monoclinic CrTi2Se4 [C2/m]
functional: DFT-r2SCAN
states at the Fermi level per eV per atom of its element (Cr 3d): 0.26
states at the Fermi level per eV per atom of its element (Ti 3d): 0.56
states at the Fermi level per eV per atom of its element (Se 4p): 0.057

tetragonal Sr2AuAl7 [P4mm]
functional: DFT-r2SCAN
bulk modulus: 66 GPa

monoclinic La2TiVO6 [P2_1/c]
functional: r2SCAN+U
mean phonon frequency (La): 124 cm-1
mean phonon frequency (Ti): 319 cm-1
mean phonon frequency (V): 279 cm-1
mean phonon frequency (O): 389 cm-1

rhombohedral Co8AlSi4 [R-3m]
functional: DFT-PBEsol
net moment: 0.48 μB per atom

monoclinic Y3Ga4Ge2 [C2/m]
functional: DFT-r2SCAN
electrons per atom (filled shells, Y 4d): 2.1
band centre from the Fermi level (filled shells, Y 4d): -2.34 eV
electrons per atom (filled shells, Ga 4s): 1.0
band centre from the Fermi level (filled shells, Ga 4s): -7.43 eV
electrons per atom (filled shells, Ga 4p): 2.3
band centre from the Fermi level (filled shells, Ga 4p): -3.42 eV

Hf3AlN [Cmcm], no spin
functional: DFT-r2SCAN
density: 11.52 g/cm³
cohesive energy: 6.55 eV/atom
states at Fermi level: 0.461 per eV per atom
measured: Hf3AlN (phase not stated): density = 11.2 g/cm³ (ceramic)

hexagonal Sc5Pd3 [P6_3/mcm]
functional: DFT-r2SCAN
plasma frequency: 2.43 eV
rms Fermi velocity: 2.22 ×10⁵ m/s
resistivity times mean free path: 19.7 ×10⁻¹⁶ Ω m²
lowest plasma frequency: 2.22 eV
highest plasma frequency: 2.79 eV
resistivity times mean free path along best axis: 15.5 ×10⁻¹⁶ Ω m²

wurtzite AlN [P63mc], Ti on Al's site next to interstitial H
functional: DFT-r2SCAN
metastable transition level above valence band (+2/+1): 2.30 eV
metastable transition level above valence band (+1/0): 1.04 eV